According to revPBE+D3, CsCl-type GdRh has a total spin moment of 7.0 μB per formula unit.